When orthorhombic silver(II) fluoride (I212121) is calculated with r2SCAN, the largest altermagnetic splitting between spin-up and spin-down bands is 0.25 eV, the mean altermagnetic spin-splitting energy ⟨ΔE⟩ is 0.078 eV and the energy of the lowest non-altermagnetic order relative to the lowest altermagnetic order is 4.2 meV per magnetic atom.